Calculated properties

Formula & Symmetry & Method & Volume of the conventional unit cell [Å³] & Number of formula units Z \\
\hline
Pb3ZrTi2O9 & #99 & GGA-PBE & 216.7 & 1 \\